First-principles data

1. PtCd (P4/mmm, no. 123): r2SCAN cell volume per atom 17.0 Å3/atom
2. PuVO$_{3}$ (P$\bar{1}$, no. 2): r²SCAN+U cell volume per atom 11.8 Å3/atom